As8O32Sr3VZr4 (C2, No. 5) was studied in r2SCANh, where its conventional cell volume equals 1371 Å³ and its number of atoms in the cell equals 96. In3P2Sb (Imm2) was studied in BLYP, where its cell volume V equals 381.3 Å³ and its number of atoms in the cell equals 12. Within r2SCAN0, Ni3Sn4 (C2/m) is found to have a cell volume of 241.1 Å³ and a number of formula units Z of 2. CdS4Zn3 (P-43m, No. 215) was studied in PBEsol+D3(BJ), where its volume of the unit cell equals 162.1 Å³, its number of formula units Z equals 1 and its volume per atom equals 20.26 Å³. CaCo4Cu3O12 (Im-3, No. 204) was studied in r2SCAN+U, where its unit-cell volume equals 356.0 Å³ and its number of formula units Z equals 2. Within r2SCAN meta-GGA, Ta3Cr (Pm-3n) is found to have a unit cell volume (Z = 2) of 136.9 Å³ and a volume per atom of 17.11 Å³. Al3SbAs2 (I-4m2) was studied in DFT-LDA, where its cell volume V equals 291.2 Å³, its number of formula units Z equals 2 and its volume per atom equals 24.26 Å³. β-LiPb was studied in r2SCAN+D3(BJ), where its unit cell volume equals 42.94 Å³ and its number of atoms in the cell equals 2. Cu5Pt (C2/m, No. 12) was studied in MACE-MPA-0 (machine-learned potential), where its volume of the unit cell equals 152.7 Å³, its number of formula units Z equals 2 and its volume per atom equals 12.72 Å³. Ga2Se4Te (I4/m, No. 87) was studied in r2SCAN meta-GGA, where its cell volume (14 atoms) equals 375.7 Å³. Within DFT-LDA, AuGaO2 (P63/mmc) is found to have a unit cell volume (8 atoms) of 92.94 Å³. Within r2SCAN meta-GGA, Ta5NbRu6 (Immm) is found to have a unit cell volume of 377.5 Å³ and a number of formula units Z of 2. Within r2SCAN meta-GGA, K5O4Sc (Pmmn, No. 59) is found to have a conventional cell volume (Z = 2) of 413.8 Å³ and a volume per atom of 20.69 Å³. Within DFT (PBE), Cl2CsI (R-3m, No. 166) is found to have a volume of the unit cell (hexagonal axes) of 469.7 Å³ and a number of formula units Z of 3. Within DFT (PBEsol), Ge4Ni4Ti2Zr (Imm2, No. 44) is found to have a unit cell volume of 307.1 Å³ and a number of formula units Z of 2. BaLi2O7Os2 (I4/mmm, No. 139) was studied in r2SCAN meta-GGA, where its unit-cell volume (Z = 2) equals 272.2 Å³.